Computed values

Compound; Symmetry; Case; Theory; Remark; Formation energy E_f of the defect with charge +1 for a Fermi level at the top of the valence band [eV]; Formation energy E_f of the defect with charge -1 for a Fermi level at the top of the valence band [eV]
Mg₂S₂SeZn; #36; Al on the Zn site (AlZn), under the most favorable growth conditions for the defect; r2SCAN with HSE06 band edges; further charges may be stable; -2.45; 5.09